Crystal  Space group  System  Functional  Remark  Result
BaAgSb  P63/mmc  holes  r2SCAN with spin–orbit coupling  The undoped crystal's own electrons and holes change the coefficient by 10 μV/K or more up to 10¹⁸ per cm³ at 300 K, up to 10¹⁹ at 600 K and up to 10¹⁹ at 900 K, and the second set's often at heavier doping and lower temperature too. Those values hang on the gap, and on giving electrons and holes the same relaxation time. r2SCAN usually makes a gap too narrow. HSE06 gives these bands a gap of 0.33 eV  Seebeck coefficient S at T = 600 K and doping concentration 1e+18 cm⁻³ 37 μV K⁻¹; Seebeck coefficient S at T = 600 K and doping concentration 1e+19 cm⁻³ 123 μV K⁻¹; Seebeck coefficient S at T = 600 K and doping concentration 1e+20 cm⁻³ 83 μV K⁻¹
IrSb2  P2_1/c  p-type carriers  r2SCAN with spin–orbit coupling  The undoped crystal's own electrons and holes change the coefficient by 10 μV/K or more up to 10¹⁸ per cm³ at 600 K and up to 10¹⁹ at 900 K, and the second set's often at heavier doping and lower temperature too. Those values hang on the gap, and on giving electrons and holes the same relaxation time. HSE06 gives these bands a gap of 0.81 eV  Seebeck coefficient S at T = 600 K and doping concentration 1e+18 cm⁻³ 465 μV K⁻¹; Seebeck coefficient S at T = 600 K and doping concentration 1e+19 cm⁻³ 423 μV K⁻¹; Seebeck coefficient S at T = 600 K and doping concentration 1e+20 cm⁻³ 233 μV K⁻¹; Seebeck coefficient S at T = 600 K and doping concentration 1e+21 cm⁻³ 88 μV K⁻¹
low-BaSi2O5  -  p-type carriers  HSE06 with spin–orbit coupling  The holes are so heavy that they may hop rather than move in bands, which the calculation assumes  Seebeck coefficient S at T = 600 K and doping concentration 1e+18 cm⁻³ 828 μV K⁻¹; Seebeck coefficient S at T = 600 K and doping concentration 1e+19 cm⁻³ 629 μV K⁻¹; Seebeck coefficient S at T = 600 K and doping concentration 1e+20 cm⁻³ 431 μV K⁻¹; Seebeck coefficient S at T = 600 K and doping concentration 1e+21 cm⁻³ 236 μV K⁻¹
Ba3SrNb2O9  P63/mmc  holes  HSE06 with spin–orbit coupling  -  Seebeck coefficient S at T = 600 K and doping concentration 1e+18 cm⁻³ 722 μV K⁻¹; Seebeck coefficient S at T = 600 K and doping concentration 1e+19 cm⁻³ 524 μV K⁻¹; Seebeck coefficient S at T = 600 K and doping concentration 1e+20 cm⁻³ 327 μV K⁻¹; Seebeck coefficient S at T = 600 K and doping concentration 1e+21 cm⁻³ 147 μV K⁻¹